compound  space group  functional  result
CsGa₂H₈K  #148  r²SCAN + spin-orbit coupling  valence-band ΔSO 0.075 eV; spin splitting ΔEVB 0.00 meV; valence-band spin-splitting coefficient α 0.00 eV Å; spin-orbit-induced spin splitting in the conduction band 0.00 meV; linear spin-splitting coefficient of the conduction band 0.00 eV Å
HgZn3S4  P-43m  r²SCAN + spin-orbit coupling  valence-band ΔSO 0.053 eV; spin splitting ΔEVB 0.00 meV; spin-orbit-induced spin splitting in the conduction band 0.00 meV
Ba₂O₆SeSr  #225  r²SCAN + spin-orbit coupling  valence-band ΔSO 0.018 eV; spin splitting ΔEVB 0.00 meV; valence-band spin-splitting coefficient α 0.00 eV Å; spin-orbit-induced spin splitting in the conduction band 0.00 meV; linear spin-splitting coefficient of the conduction band 0.00 eV Å
PbRb₄S₁₂U₃  #229  r²SCAN + spin-orbit coupling  valence-band ΔSO 0.046 eV; spin splitting ΔEVB 0.00 meV; valence-band spin-splitting coefficient α 0.00 eV Å; spin-orbit-induced spin splitting in the conduction band 0.00 meV; linear spin-splitting coefficient of the conduction band 0.00 eV Å
Br₂Ca₂S  #166  r²SCAN + spin-orbit coupling  valence-band ΔSO 0.25 eV; spin splitting ΔEVB 0.00 meV; valence-band spin-splitting coefficient α 0.00 eV Å; spin-orbit-induced spin splitting in the conduction band 0.00 meV; linear spin-splitting coefficient of the conduction band 0.00 eV Å
Br₂LaO₂Y  #99  r²SCAN + spin-orbit coupling  valence-band ΔSO 0.42 eV; spin splitting ΔEVB 0.00 meV; spin-orbit-induced spin splitting in the conduction band 0.00 meV
Li3Y2ScTe6  C2/m  r²SCAN + spin-orbit coupling  valence-band ΔSO 0.92 eV; spin splitting ΔEVB 0.00 meV; valence-band spin-splitting coefficient α 0.00 eV Å; spin-orbit-induced spin splitting in the conduction band 0.00 meV; linear spin-splitting coefficient of the conduction band 0.00 eV Å
SSc₂Se₂  #12  r²SCAN + spin-orbit coupling  valence-band ΔSO 0.34 eV; spin splitting ΔEVB 0.00 meV; valence-band spin-splitting coefficient α 0.00 eV Å; spin-orbit-induced spin splitting in the conduction band 0.00 meV; linear spin-splitting coefficient of the conduction band 0.00 eV Å
GaHPRb  #156  r²SCAN + spin-orbit coupling  valence-band ΔSO 0.072 eV; spin splitting ΔEVB 7 meV; valence-band spin-splitting coefficient α 0.24 eV Å; spin-orbit-induced spin splitting in the conduction band 0.00 meV